DFT results

| Formula | Symmetry | Method | Electronic heat capacity coefficient γ [mJ/(mol K²)] |
|---|---|---|---|
| LaRu2Ga2B | P4/mmm, #123 | PBEsol+DMFT | 4.968 |
| Lu2Co2Al | Immm, #71 | PBEsol+DMFT | 11.735 |
| CoAlGe | P4/nmm, #129 | PBEsol+DMFT | 5.118 |
| CoNi3Ge2 | P3m1, #156 | PBEsol+DMFT | 14.868 |